At the DFT (r2SCAN) level, Au5In6 in C2/m shows a ⟨q_Bader⟩(Au) of -0.83 e and a ⟨q_Bader⟩(In) of 0.70 e.
At the DFT (r2SCAN) level, Th2FeB10 in Pbam shows a ⟨q_Bader⟩(Th) of 2.05 e, a ⟨q_Bader⟩(Fe) of 0.11 e and a ⟨q_Bader⟩(B) of -0.42 e.
According to DFT (r2SCAN), Mg7Pd2Ga2 in C2/m has a ⟨q_Bader⟩(Mg) of 1.41 e, a ⟨q_Bader⟩(Pd) of -3.29 e and a ⟨q_Bader⟩(Ga) of -1.65 e.
At the DFT (r2SCAN) level, Sc2MgPd4Zn in R-3m shows a ⟨q_Bader⟩(Sc) of 1.64 e, a ⟨q_Bader⟩(Mg) of 1.57 e, a ⟨q_Bader⟩(Pd) of -1.26 e and a ⟨q_Bader⟩(Zn) of 0.20 e.
According to DFT (r2SCAN), MoFe3Pt12 in P4/mmm has a ⟨q_Bader⟩(Mo) of 1.28 e, a ⟨q_Bader⟩(Fe) of 1.04 e and a ⟨q_Bader⟩(Pt) of -0.37 e.
According to DFT (r2SCAN), Ca4V2O9 in P-3c1 has a ⟨q_Bader⟩(Ca) of 1.58 e, a ⟨q_Bader⟩(V) of 2.36 e and a ⟨q_Bader⟩(O) of -1.23 e.
According to DFT (r2SCAN), LaPt4Si in Cmcm has a ⟨q_Bader⟩(La) of 1.66 e, a ⟨q_Bader⟩(Pt) of -0.78 e and a ⟨q_Bader⟩(Si) of 1.47 e.
At the DFT (r2SCAN) level, Cs2SiH5F in I4mm shows a ⟨q_Bader⟩(Cs) of 0.85 e, a ⟨q_Bader⟩(Si) of 2.90 e, a ⟨q_Bader⟩(H) of -0.74 e and a ⟨q_Bader⟩(F) of -0.91 e.
At the r2SCAN+U level, Mn2VO6 in P42/mnm shows a ⟨q_Bader⟩(Mn) of 2.05 e, a ⟨q_Bader⟩(V) of 2.27 e and a ⟨q_Bader⟩(O) of -1.06 e.
At the DFT (r2SCAN) level, RaSr3Ti4O12 in P4/mmm shows a ⟨q_Bader⟩(Ra) of 1.60 e, a ⟨q_Bader⟩(Sr) of 1.63 e, a ⟨q_Bader⟩(Ti) of 2.33 e and a ⟨q_Bader⟩(O) of -1.32 e.
According to DFT (r2SCAN), Ca2Zn in I4/mmm has a ⟨q_Bader⟩(Ca) of 1.14 e and a ⟨q_Bader⟩(Zn) of -2.29 e.
At the DFT (r2SCAN) level, V6WMo3 in P21/m shows a ⟨q_Bader⟩(V) of 0.55 e, a ⟨q_Bader⟩(W) of -1.06 e and a ⟨q_Bader⟩(Mo) of -0.75 e.
At the DFT (r2SCAN) level, Tl3Mn2ScSe6 in C2/m shows a ⟨q_Bader⟩(Tl) of 0.55 e, a ⟨q_Bader⟩(Mn) of 1.20 e, a ⟨q_Bader⟩(Sc) of 1.80 e and a ⟨q_Bader⟩(Se) of -0.98 e.
At the DFT (r2SCAN) level, W2Al3Ge in P1 shows a ⟨q_Bader⟩(W) of -1.89 e, a ⟨q_Bader⟩(Al) of 1.55 e and a ⟨q_Bader⟩(Ge) of -0.85 e.
At the DFT (r2SCAN) level, Pd2Cu3Zn4 in C2/m shows a ⟨q_Bader⟩(Pd) of -0.60 e, a ⟨q_Bader⟩(Cu) of -0.01 e and a ⟨q_Bader⟩(Zn) of 0.31 e.
At the r2SCAN+rVV10 level, Sr6IrCu in C2/m shows a ⟨q_Bader⟩(Sr) of 0.83 e, a ⟨q_Bader⟩(Ir) of -3.00 e and a ⟨q_Bader⟩(Cu) of -2.01 e.
According to r2SCAN+rVV10, KTl5Br6 in C2/m has a ⟨q_Bader⟩(K) of 0.84 e, a ⟨q_Bader⟩(Tl) of 0.67 e and a ⟨q_Bader⟩(Br) of -0.70 e.
According to DFT (r2SCAN), Ca2MgAl in Fm-3m has a ⟨q_Bader⟩(Ca) of 1.25 e, a ⟨q_Bader⟩(Mg) of -0.32 e and a ⟨q_Bader⟩(Al) of -2.17 e.
At the r2SCAN+rVV10 level, Rb2IrCl4F2 in C2/m shows a ⟨q_Bader⟩(Rb) of 0.88 e, a ⟨q_Bader⟩(Ir) of 1.57 e, a ⟨q_Bader⟩(Cl) of -0.51 e and a ⟨q_Bader⟩(F) of -0.64 e.
According to DFT (r2SCAN), YMg9Ag3 in C2/m has a ⟨q_Bader⟩(Y) of 1.38 e, a ⟨q_Bader⟩(Mg) of 1.04 e and a ⟨q_Bader⟩(Ag) of -3.58 e.
According to DFT (r2SCAN), Mn4Pd7Pt in P-1 has a ⟨q_Bader⟩(Mn) of 0.87 e, a ⟨q_Bader⟩(Pd) of -0.40 e and a ⟨q_Bader⟩(Pt) of -0.69 e.
At the r2SCAN+U level, Li2SrCoO4 in I-42m shows a ⟨q_Bader⟩(Li) of 0.89 e, a ⟨q_Bader⟩(Sr) of 1.60 e, a ⟨q_Bader⟩(Co) of 1.74 e and a ⟨q_Bader⟩(O) of -1.28 e.
At the r2SCAN+U level, RaLa2Cr2TiO9 in Cmmm shows a ⟨q_Bader⟩(Ra) of 1.60 e, a ⟨q_Bader⟩(La) of 2.17 e, a ⟨q_Bader⟩(Cr) of 1.87 e, a ⟨q_Bader⟩(Ti) of 2.35 e and a ⟨q_Bader⟩(O) of -1.34 e.
According to DFT (r2SCAN), Mg4Ru in I4/m has a ⟨q_Bader⟩(Mg) of 1.31 e and a ⟨q_Bader⟩(Ru) of -5.22 e.
At the DFT (r2SCAN) level, Ba2PoO4 in I4/mmm shows a ⟨q_Bader⟩(Ba) of 1.56 e, a ⟨q_Bader⟩(Po) of 2.33 e and a ⟨q_Bader⟩(O) of -1.36 e.
At the r2SCAN+rVV10 level, Ba4IrAuBr2 in P2/m shows a ⟨q_Bader⟩(Ba) of 1.23 e, a ⟨q_Bader⟩(Ir) of -1.87 e, a ⟨q_Bader⟩(Au) of -1.32 e and a ⟨q_Bader⟩(Br) of -0.87 e.
According to DFT (r2SCAN), Fe2Ni5Ga in Fmmm has a ⟨q_Bader⟩(Fe) of 0.40 e, a ⟨q_Bader⟩(Ni) of -0.23 e and a ⟨q_Bader⟩(Ga) of 0.33 e.
According to DFT (r2SCAN), Na2UTe2O10 in C2/m has a ⟨q_Bader⟩(Na) of 0.91 e, a ⟨q_Bader⟩(U) of 3.06 e, a ⟨q_Bader⟩(Te) of 3.40 e and a ⟨q_Bader⟩(O) of -1.17 e.
At the r2SCAN+rVV10 level, C13H10ClNO in P21 shows a ⟨q_Bader⟩(C) of 0.13 e, a ⟨q_Bader⟩(H) of 0.12 e, a ⟨q_Bader⟩(O) of -1.27 e, a ⟨q_Bader⟩(N) of -1.36 e and a ⟨q_Bader⟩(Cl) of -0.27 e.
According to r2SCAN+U, Ca3V10O25 in P1 has a ⟨q_Bader⟩(Ca) of 1.67 e, a ⟨q_Bader⟩(V) of 2.25 e and a ⟨q_Bader⟩(O) of -1.10 e.
At the DFT (r2SCAN) level, MnFe2Sn3 in Cmmm shows a ⟨q_Bader⟩(Mn) of 0.31 e, a ⟨q_Bader⟩(Fe) of -0.02 e and a ⟨q_Bader⟩(Sn) of -0.09 e.
According to DFT (r2SCAN), Hf2Co2Pt in P4/mbm has a ⟨q_Bader⟩(Hf) of 1.63 e, a ⟨q_Bader⟩(Co) of -0.91 e and a ⟨q_Bader⟩(Pt) of -1.44 e.